DFT results

Fe2Ni in Cmcm, no. 63 was studied in DFT (r2SCAN), where its real part of the dielectric function at 633 nm equals -2.9 and its Im(ε) at 633 nm equals 19.
Within DFT (r2SCAN), Hf4ZrPd in P4/mmm, no. 123 is found to have a real part of the dielectric function at 633 nm of -4.2 and an Im(ε) at 633 nm of 20.
Within DFT (r2SCAN), La2Ni3ZnGa4 in P-4m2, no. 115 is found to have a real part of the dielectric function at 633 nm of -6.8 and an Im(ε) at 633 nm of 14.
Within DFT (r2SCAN), MoMnGaC in P-6m2, no. 187 is found to have a real part of the dielectric function at 633 nm of 2.0 and an Im(ε) at 633 nm of 19.
V2NiRh5 in I4/mmm, no. 139 was studied in DFT (r2SCAN), where its real part of the dielectric function at 633 nm equals -16 and its Im(ε) at 633 nm equals 62.
Within DFT (r2SCAN), Ni12GaAs3 in P4/mmm, no. 123 is found to have a real part of the dielectric function at 633 nm of -16 and an Im(ε) at 633 nm of 26.
CaSc2Ni3 in P4/mmm, no. 123 was studied in DFT (r2SCAN), where its real part of the dielectric function at 633 nm equals -2.7 and its Im(ε) at 633 nm equals 8.4.
La2In3Si in Pmm2, no. 25 was studied in DFT (r2SCAN), where its real part of the dielectric function at 633 nm equals -2.2 and its Im(ε) at 633 nm equals 15.
Within DFT (r2SCAN), Ca2Ag3Ga in Cm is found to have a real part of the dielectric function at 633 nm of -11 and an Im(ε) at 633 nm of 16.
Within r2SCAN+rVV10, BaSrIrSi in R3m is found to have a real part of the dielectric function at 633 nm of -0.62 and an Im(ε) at 633 nm of 12.
RhAuZn in P63/mmc was studied in DFT (r2SCAN), where its real part of the dielectric function at 633 nm equals -9.2 and its Im(ε) at 633 nm equals 20.
TiFePtAl in F-43m, no. 216 was studied in DFT (r2SCAN), where its real part of the dielectric function at 633 nm equals 8.3 and its Im(ε) at 633 nm equals 20.
Within DFT (r2SCAN), Zr9Mo4P in P63/mmc is found to have a real part of the dielectric function at 633 nm of 1.9 and an Im(ε) at 633 nm of 29.
Ca2Pd4InSn3 in P-4m2, no. 115 was studied in DFT (r2SCAN), where its real part of the dielectric function at 633 nm equals -12 and its Im(ε) at 633 nm equals 12.
Within DFT (r2SCAN), Nb3GaSi in Cmmm, no. 65 is found to have a real part of the dielectric function at 633 nm of 4.1 and an Im(ε) at 633 nm of 21.
Sn2TaNbS4 in P-6m2 was studied in DFT (r2SCAN), where its real part of the dielectric function at 633 nm equals 0.15 and its Im(ε) at 633 nm equals 9.9.
Within DFT (r2SCAN), V2WCr in F-43m, no. 216 is found to have a real part of the dielectric function at 633 nm of 1.2 and an Im(ε) at 633 nm of 31.
Sn5SbTe4 in I4/m, no. 87 was studied in r2SCAN+rVV10, where its real part of the dielectric function at 633 nm equals -29 and its Im(ε) at 633 nm equals 37.
Sc3Cu4Zn2 in C2/m, no. 12 was studied in DFT (r2SCAN), where its real part of the dielectric function at 633 nm equals -7.0 and its Im(ε) at 633 nm equals 13.
Within DFT (r2SCAN), Pt4CuZnAl2 in R-3m, no. 166 is found to have a real part of the dielectric function at 633 nm of -5.4 and an Im(ε) at 633 nm of 9.8.
Sr2In3Ge2 in C2/m, no. 12 was studied in DFT (r2SCAN), where its real part of the dielectric function at 633 nm equals -5.7 and its Im(ε) at 633 nm equals 21.
Within DFT (r2SCAN), Mg2PtGe in P2_1/m, no. 11 is found to have a real part of the dielectric function at 633 nm of -2.6 and an Im(ε) at 633 nm of 11.
Within DFT (r2SCAN), Ca2AgZn16 in R3m, no. 160 is found to have a real part of the dielectric function at 633 nm of -11 and an Im(ε) at 633 nm of 24.
Sc3Al in Immm, no. 71 was studied in DFT (r2SCAN), where its real part of the dielectric function at 633 nm equals 1.9 and its Im(ε) at 633 nm equals 21.
Within DFT (r2SCAN), BaSr2 in R-3m, no. 166 is found to have a real part of the dielectric function at 633 nm of -4.6 and an Im(ε) at 633 nm of 9.1.
CaAg3In2 in C2/m, no. 12 was studied in DFT (r2SCAN), where its real part of the dielectric function at 633 nm equals -11 and its Im(ε) at 633 nm equals 18.
BaPd2SnAs in P4/nmm, no. 129 was studied in DFT (r2SCAN), where its real part of the dielectric function at 633 nm equals -6.9 and its Im(ε) at 633 nm equals 10.
Within DFT (r2SCAN), ZrIrZn11 in C2/m, no. 12 is found to have a real part of the dielectric function at 633 nm of -3.0 and an Im(ε) at 633 nm of 20.
Within DFT (r2SCAN), La3NiRh6Pt2 in R-3m, no. 166 is found to have a real part of the dielectric function at 633 nm of -7.3 and an Im(ε) at 633 nm of 26.
Within DFT (r2SCAN), CaPtAl2 in Cmcm, no. 63 is found to have a real part of the dielectric function at 633 nm of -4.1 and an Im(ε) at 633 nm of 10.
Cu2Au2Sn in P4/mbm, no. 127 was studied in DFT (r2SCAN), where its real part of the dielectric function at 633 nm equals -19 and its Im(ε) at 633 nm equals 19.
Ba2Pd3CuGe4 in P-4m2, no. 115 was studied in DFT (r2SCAN), where its real part of the dielectric function at 633 nm equals -10 and its Im(ε) at 633 nm equals 12.